AgCu2Al (space group Pmm2) by r²SCAN → unit cell volume (Z = 1) 54.60 Å³
YCu3P2 (space group P-3m1, trigonal) by r²SCAN → unit cell volume (Z = 1) 89.30 Å³
Al3GaP3Sb (space group Amm2) by SevenNet-0 (machine-learned potential) → cell volume V 360.3 Å³, number of atoms in the cell 16
FeCuNi2 (space group P2/m, monoclinic) by SevenNet-0 (machine-learned potential) → unit-cell volume (4 atoms) 44.89 Å³
Hg6SSe5 (space group R3, rhombohedral) by r2SCAN+D3(BJ) → unit cell volume (hexagonal axes, Z = 3) 1025 Å³
ZrHfCN (space group Cm, monoclinic) by PET-MAD-S 1.6 (machine-learned potential) → conventional cell volume 197.3 Å³, number of formula units Z 4
Sr2Mn4GeP3 (space group P4/mmm, tetragonal) by r²SCAN → unit-cell volume (Z = 2) 396.6 Å³
Ru2Rh2Co5Pt (space group C2/m) by MACE-MPA-0 (machine-learned potential) → volume of the conventional unit cell (Z = 2) 259.3 Å³
Ge3S2Se (space group P2/m, monoclinic) by PET-OMat-S (machine-learned potential) → cell volume V (Z = 2) 252.4 Å³
Zr2V2W3 (space group R-3m, rhombohedral) by r²SCAN → unit cell volume (hexagonal axes, 21 atoms) 349.5 Å³
BaZn2Al3 (space group P6/mmm, hexagonal) by GGA-PBEsol → unit cell volume (Z = 1) 121.5 Å³
BaGd2O4 (space group Pnma, orthorhombic) by HSE → cell volume 452.2 Å³, number of formula units Z 4
Cu2NCl (space group P3m1) by PET-OMat-S (machine-learned potential) → unit-cell volume (Z = 1) 59.40 Å³
Sc3Hf2Cu3 (space group Immm, orthorhombic) by r²SCAN → unit cell volume (16 atoms) 295.0 Å³
SrNbO3 (space group Imma, orthorhombic) by CHGNet 0.3.0 (machine-learned potential) → volume of the unit cell 270.6 Å³, number of atoms in the cell 20
ordered MgCl0.5I1.5 (space group Pm, monoclinic) by PET-OMAD-S+D3(BJ) (machine-learned potential) → volume of the unit cell (6 atoms) 173.3 Å³
NiAs-type barium monoxide (space group P6_3/mmc, hexagonal) by sX-LDA → unit cell volume 76.58 Å³, number of formula units Z 2
NiCu4Al2 (space group R-3m, rhombohedral) by r2SCAN+rVV10 → unit cell volume (hexagonal axes, Z = 3) 253.8 Å³
Na2S2O5 (space group P2_1/m, monoclinic) by r²SCAN → cell volume (18 atoms) 248.8 Å³
Sc2IF5 (space group P4/mbm, tetragonal) by r²SCAN → unit cell volume 683.8 Å³, number of atoms in the cell 32
Y4AgZnAl2 (space group R-3m, rhombohedral) by r²SCAN → unit cell volume (hexagonal axes, Z = 3) 567.4 Å³, volume per atom 23.64 Å³
RbKS (space group Pnma, orthorhombic) by r2SCAN+rVV10 → volume of the conventional unit cell (Z = 4) 379.8 Å³
Pd2Si (space group R-3m) by rSCAN → unit cell volume (hexagonal axes) 267.3 Å³, number of atoms in the cell 18
CaRhIrO6 (space group P-31c, trigonal) by r²SCAN → unit cell volume (Z = 2) 229.3 Å³
Pb2Ga2Te5 (space group P-3m1, trigonal) by rev-vdW-DF2 → cell volume V (Z = 1) 269.5 Å³
Ti3Zn2In (space group Cmmm, orthorhombic) by r²SCAN → conventional cell volume (12 atoms) 200.1 Å³, volume per atom 16.68 Å³
Li2H6SO3 (space group Amm2, orthorhombic) by rVV10 → cell volume (Z = 2) 221.4 Å³, volume per atom 9.224 Å³
Cd2Zn2S3Se (space group Cm, monoclinic) by GGA-PBEsol → unit-cell volume 364.5 Å³, number of formula units Z 2
K2PdBi2 (space group Cmcm, orthorhombic) by GGA-PBE → cell volume 683.6 Å³, number of formula units Z 4, volume per atom 34.18 Å³
Rb2In2As2O (space group C2/m) by r²SCAN → unit-cell volume 389.1 Å³, number of formula units Z 2
monoclinic CuMnO2 by r²SCAN → cell volume V (Z = 2) 90.16 Å³
CaSnO2S (space group P4mm, tetragonal) by LAK → unit cell volume (Z = 1) 86.86 Å³, volume per atom 17.37 Å³